PBEsol predicts that Pd₄Se₄Te₃S (space group P1) has a unit-cell volume (12 atoms) of 248.8 Å³ and a volume per atom of 20.74 Å³. r2SCAN predicts that ScInSn₂ (space group P4/mmm) has a unit cell volume of 95.12 Å³, a number of atoms in the cell of 4 and a volume per atom of 23.78 Å³. r2SCAN+rVV10 gives SrMgIn3 (space group I-4m2) a cell volume of 275.3 Å³ and a number of atoms in the cell of 10. revPBE+D3(BJ) predicts that Mg2AgCd (space group Fm-3m) has a volume of the conventional unit cell (Z = 4) of 290.9 Å³ and a volume per atom of 18.18 Å³. LDA gives BaY₂Si₆ (space group R3̄m) a cell volume V (hexagonal axes, 27 atoms) of 536.3 Å³ and a volume per atom of 19.86 Å³. r2SCAN+rVV10 gives C₁₂H₁₁ClN₄O (space group P1̄) a unit cell volume of 571.9 Å³ and a number of formula units Z of 2. PBEsol predicts that MgH2OCl2 (space group Pnma) has a unit cell volume (Z = 4) of 359.2 Å³. SCAN predicts that LiTaPtZn (space group F4̄3m) has a volume of the unit cell (Z = 4) of 224.3 Å³. r2SCAN predicts that Ca₂NiPt₃Ga₄ (space group P4̄m2) has a volume of the unit cell (10 atoms) of 182.1 Å³. r2SCAN+rVV10 gives ScPu₂Cl₆ (space group C2/m) a unit cell volume (18 atoms) of 467.3 Å³ and a volume per atom of 25.96 Å³. SCAN gives D03 Cu₃Al a unit cell volume of 190.1 Å³, a number of atoms in the cell of 16 and a volume per atom of 11.88 Å³. BEEF-vdW gives MgHgZn₂Te₄ (space group Cm) a volume of the conventional unit cell of 533.2 Å³ and a number of atoms in the cell of 16.